Q: What does r²SCAN give for PrOs2Si2 (I4/mmm)?
A: The bulk modulus is 151 GPa.

Task: estimate the PET-MAD-S 1.6+D3(BJ) (machine-learned potential) result for Cd4ZnSe2Te3 (R3m).
Answer: bulk modulus 45 GPa

Task: estimate the r2SCAN+rVV10 result for La8SiAs5 (I-4).
Answer: bulk modulus 66 GPa

Q: What does SOGGA give for CuIn2SbSe2 (I-4m2)?
A: The bulk modulus is 56 GPa.